Computed values

Er3CuSnS7 [P63], Sb on Sn's site | r2SCAN with HSE06 band edges | zero phonon line (electron capture at charge +1): 1.25 eV | relaxation energy (electron capture at charge +1): 0.57 eV | mean phonon energy (electron capture at charge +1): 36 meV | lower bound on the Huang Rhys factor (electron capture at charge +1): 15.7 | classical barrier to nonradiative capture (electron capture at charge +1): 0.21 eV | emission peak if radiative (electron capture at charge +1): 0.69 eV
BaZnGa2Si [Imm2, no. 44], (101) surface plane, top layer Zn, then Ga | r²SCAN | work function: 4.33 eV
YInTe3 [Cmc2_1, no. 36] | r2SCAN+rVV10 | exfoliation energy: 15.3 meV/Å² | exfoliation energy without the dispersion term: 3.13 meV/Å²
InAl2N3 [Cmc21] | HSE06 | calculated least direct gap: 2.77 eV | density: 4.92 g/cm³ | energy above competing phases: 97 meV/atom
TiZr3Ga2 [Fmm2, no. 42] | PBEsol | bulk modulus: 117 GPa
Cmcm ZrSi(010) on R-3m CuGaO2(01-12) | r2SCAN+rVV10 with HSE06 band edges (remark: this method failed a lab check: a barrier's change between two metals on one substrate) | electron barrier: 0.992 eV | hole barrier: 1.45 eV
ScAlN2 [R-3m, no. 166] | PBEsol (remark: without LO-TO splitting) | highest zone-center phonon frequency: 681 cm⁻¹
zinc blende indium(III) phosphide, substitutional Ca impurity at the In site | r2SCAN+rVV10 with HSE06 band edges | unpaired electrons (charge 0): 1 | unpaired electrons (charge -1): 0.00
CaPd3Ge2 [P6/mmm, no. 191] | r²SCAN (remark: metallic, and in good metals electrons carry most of the heat) | bulk over shear modulus: 2.52 | longitudinal sound speed: 4.81 km/s | transverse sound speed: 2.45 km/s | mean sound speed: 2.75 km/s | Debye temperature: 312 K | minimum lattice thermal conductivity: 0.78 W/(m K)
La2Zn3NiAl2 [P3m1] | LDA (remark: doubtful: it includes the strain energy of another functional's geometry) | formation energy: -0.36 eV per atom
RbAg3ZrSe4 [P-43m] | r2SCAN+rVV10 | electron density of states mass: 0.30 m_e | effective density of conduction states at 300 K: 4.1e+18 per cm³ | distance to the next conduction band: 1.22 eV | hole mass: 0.86 m_e | hole density of states mass: 2.1 m_e | effective density of valence states at 300 K: 7.8e+19 per cm³
Fe2MnGa [P4/mmm] | r²SCAN | formation energy: -0.11 eV per atom
LiBeSb [P6_3mc, no. 186] | HSE06 | calculated band gap: 1.50 eV
Nb2F5 [Im-3m, no. 229] | HSE06 | calculated band gap: 0.92 eV
DyZnGa [P-6m2, no. 187] | r²SCAN | resistivity at 300 K: 21.6 μΩ cm
film of Cu2SiSe3 (010) [Cc] on InSb (110) [F-43m] | r2SCAN+rVV10 | work of separation: 0.55 J/m² | shortest distance across: 2.57 Å | interface dipole: 0.50 eV